Task: estimate the r²SCAN shifted to the HSE06 gap result for Cs2Gd4Cu4S9 (space group No. 12).
Answer: static index of refraction (electronic only) 2.50, high-frequency dielectric constant ε∞ 6.25, refractive index at a wavelength of 589 nm 2.72, birefringence in the long-wavelength limit 0.088, Δn(589 nm) 0.152 and lowest photon energy with direct absorption coefficient α_dir ≥ 1 μm⁻¹ 2.57 eV

Task: estimate the r2SCAN meta-GGA result for zinc orthosilicate (space group No. 31).
Answer: high-frequency dielectric constant ε∞ 2.98, lowest zone-center optical phonon frequency 90 cm-1, highest optical phonon frequency for q → 0 including the nonanalytic term 1024 cm-1 and average frequency ω_avg of the polar lattice vibrations 273 cm-1

Q: What does r²SCAN+rVV10 give for Cu2ZrTe3 (space group C2/m)?
A: The number of 3d electrons per copper atom in filled states is 9.8, the occupied Cu 3d band centre relative to EF is -3.08 eV, the number of 4d electrons per zirconium atom in filled states is 3.0, the occupied Zr 4d band centre relative to EF is -3.01 eV, the number of 5s electrons per tellurium atom in filled states is 1.8 and the occupied Te 5s band centre relative to EF is -11.78 eV.

Q: What does r²SCAN+rVV10 give for rock salt scandium(III) nitride(511)?
A: The γ_surf is 2.35 J m⁻².

Q: What does PBEsol+DMFT give for Mn4FeAl2O (space group No. 164)?
A: The computed Eg is 0.00 eV.

Q: What does r2SCAN meta-GGA give for YPTe (space group No. 62)?
A: The abs. cross section per particle volume (small sphere in water, 400–700 nm) is 6.4 μm²/μm³ and the abs. cross section per particle volume (small sphere in water, 700–1350 nm) is 2.0 μm²/μm³.

Task: estimate the r²SCAN+U result for LiTlCo2F8 (space group No. 65).
Answer: volume per atom 12.4 Å^3/atom

Task: estimate the HSE06 hybrid DFT result for interstitial Hf in Li2HfO3 (space group C2/c) (remark: further charges may be stable).
Answer: E(4+/2+) - E_VBM 4.74 eV, E_CBM - E(4+/2+) 1.28 eV, E(2+/0) - E_VBM 5.32 eV, E_CBM - E(2+/0) 0.70 eV, E(0/-) - E_VBM 5.78 eV and E_CBM - E(0/-) 0.23 eV

Q: What does r2SCAN meta-GGA give for Cr4AlSiC2 (space group No. 187)?
A: The plasma energy is 2.25 eV, the √⟨v_F²⟩ is 2.25 ×10⁵ m/s, the resistivity–mean free path product (ρλ) is 24.1 ×10⁻¹⁶ Ω m², the smallest principal plasma frequency is 1.08 eV, the maximum plasma energy ħω_p is 2.65 eV and the product of bulk resistivity and mean free path (ρ0λ) along the optimal axis is 17.9 ×10⁻¹⁶ Ω m².

Task: estimate the r²SCAN, with independent particles result for Nb3O (space group No. 167).
Answer: imaginary part of the film's refractive index at 193 nm 2.56, film refractive index at 193 nm 1.07 and absorber thickness for OD = 3 at λ = 193 nm 43 nm

Task: estimate the r2SCAN meta-GGA result for Re4MnAlB2 (space group No. 187).
Answer: largest site-resolved magnetic moment 3.18 μB, μ_0M_s 0.00 T, modulus of the electron spin polarization P(EF) 0.00 % and energy by which FM order is favored over the best competing order -30 meV per magnetic atom

Task: estimate the r²SCANh result for Lu7BiTa8O32 (space group No. 5).
Answer: crystal density 9.76 g cm⁻³ and decomposition energy ΔEd (compound minus competing phases) 7 meV/atom

Q: What does r2SCAN meta-GGA give for CsUO3F (space group No. 11) (for T = 300 K)?
A: The cutoff frequency for 50% of the phonon heat transport is 44 cm-1 and the cutoff frequency for 90% of the phonon heat transport is 478 cm-1.

Task: estimate the r2SCAN meta-GGA result for La2Cu2S5 (space group No. 84).
Answer: crystal density 4.694 g cm⁻³, ⟨dNN⟩ 2.500 angstrom, unit-cell edge length a 7.803 angstrom, unit cell dimension c 6.569 angstrom and average distance from the S site to its first coordination shell 2.505 angstrom

Q: What does r2SCAN meta-GGA give for CaSc3Pt4 (space group No. 123)?
A: The volume per atom is 18.4 Å^3/atom.

Task: estimate the r²SCAN+rVV10 with HSE06 band edges result for RbCl(100) on top of AgScSe2(10-10).
Answer: VBO (RbCl relative to AgScSe2) -2.49 eV and CBO (RbCl relative to AgScSe2) 2.45 eV

Q: What does r²SCAN+rVV10, from the Fermi surface give for Y3Se4 (space group No. 221)?
A: The mean intraband plasma frequency is 3.73 eV.

Task: estimate the HSE06 hybrid DFT result for BaSr6PbBe4Ti7O26 (space group No. 8).
Answer: computed Eg^dir 3.47 eV and computed band-gap energy (incl. SOC) 3.15 eV

Task: estimate the r2SCAN meta-GGA result for Nb2Pt9Al (space group No. 123).
Answer: unit-cell edge length a 3.947 angstrom and unit cell dimension c 11.86 angstrom

Task: estimate the r2SCAN meta-GGA result for AgAu2Zn6 (space group C2/m).
Answer: bandwidth of hyperbolic dispersion 0.00 eV and avg. Im ε_inter for λ from 800 to 2500 nm 30

Q: What does r2SCAN meta-GGA give for V2Pb (space group No. 139)?
A: The N(E) within ~0.2 eV of EF is 0.651 states/eV per atom and the mean Fermi speed is 3.000 10⁵ m/s.

Q: What does r²SCAN+SOC give for n-type carriers in MgTiSiO5 (space group No. 9)?
A: The S at carrier concentration 1e+18 cm⁻³ and T = 300 K is -682 μV/K, the S at carrier concentration 1e+19 cm⁻³ and T = 300 K is -485 μV/K, the S at carrier concentration 1e+20 cm⁻³ and T = 300 K is -292 μV/K and the S at carrier concentration 1e+21 cm⁻³ and T = 300 K is -131 μV/K.

Q: What does r2SCAN meta-GGA give for the Mg interstitial (Mg_{i}) in α-plumbic oxide?
A: The binding energy of an extra magnesium atom to the host lattice is 5.61 eV, the insertion voltage V_ins (one Mg atom added) is 2.80 V, the volume change on inserting one Mg atom is 22.0 Å^3 and the change in total magnetization of the cell upon insertion of one Mg atom is 0.00 μB.

Q: What does r²SCAN+U+rVV10 give for TlCoVCl6 (space group C2)?
A: The me* (DOS) is 8.1 m_e, the conduction-band effective DOS at room temperature is 5.7e+20 cm^-3, the energy offset of the next same-spin conduction band is 1.13 eV, the hole effective mass mp* is 9.3 m_e, the mh* (DOS) is 9.0 m_e and the valence band effective density of states Nv at room temperature is 6.7e+20 cm^-3.